r²SCAN with spin–orbit coupling run on half-Heusler TaFeSb (F-43m) (remark: The undoped crystal's own electrons and holes change the coefficient by 10 μV/K or more up to 10¹⁸ per cm³ at 900 K, and the second set's often at heavier doping and lower temperature too. Those values hang on the gap, and on giving electrons and holes the same relaxation time. HSE06 gives these bands a gap of 1.57 eV) finished: S_undoped(600 K) = -351 μV K⁻¹, S_undoped(900 K) = -168 μV K⁻¹
HSE06 run on LaPN₂ (C2/c, No. 15) finished: formation energy per atom = -1.04 eV/atom
diffusion Monte Carlo on cohesion (with LDA's fixed nodes, against r²SCAN+rVV10) run on YAlS₃ (Ama2, No. 40) finished: cohesive energy correction ΔE_coh from diffusion quantum Monte Carlo = -0.09 eV/atom
r²SCAN+rVV10 shifted to the HSE06 gap run on C11H13N3O3 (P-1) finished: absorption threshold for vertical transitions at α = 1 μm⁻¹ = 5.01 eV, calculated absorption onset energy minus bandgap = 0.00 eV, absorption threshold for vertical transitions at α = 10 μm⁻¹ = 5.48 eV, coefficient of direct absorption for 589 nm light = 0.00 per μm, limiting efficiency of a 0.5-micrometre-thick solar cell based on the direct absorption spectrum = 0.0 %
HSE06 run on SrZn(CO₃)₂ (R-3, No. 148), (0001) surface, terminated by half a layer of Zn over CO₃, from the bulk band edges finished: surface EA = 1.60 eV
r²SCAN+rVV10 run on I-42d CuAlS2(101) on F-43m BAs(110) finished: work of separation per unit area = 0.748 J/m2, d_min (film–substrate) = 1.88 Å, interface dipole (ID) = 0.0897 eV
r²SCAN run on ordered Sc₀.₅Al₀.₅N (P2/m, No. 10) finished: calculated bandgap = 1.18 eV
HSE06 run on SrTiV₂O₈ (P-3m1, No. 164), initial space group P-3 finished: mean atomic volume = 14.6 A^3/atom
r²SCAN run on CuPtTeO₆ (C2/c, No. 15), 600 K finished: median phonon mean free path for heat conduction = 18 nm, median v_g (heat carriers) = 2.8 km/s, median relaxation time τ of the heat carriers = 5.8 ps
HSE06 run on monoclinic gallia, Cl-on-O substitution adjacent to a Sn-on-Ga substitution finished: magnetic moment (q = +2) = 0 μB
r²SCAN with HSE06's shift run on amorphous Sn40Ga36Zn24 oxide (remark: a learned potential made the glass) finished: calculated E_g (Tauc) = 2.559 eV, n at 633 nm = 1.998
r²SCAN+rVV10 run on Sr₂AuSb (Fm-3m, No. 225) finished: convex hull distance ΔE_hull = 16 meV per atom, E_coh = 3.68 eV/atom, mass density = 6.82 g/cm3, SOC-corrected formation energy = -1.035 eV/atom